According to PBEsol, orthorhombic PbHg3Se4 (Pmn21) has a unit cell volume of 500.0 Å³ and a number of atoms in the cell of 16.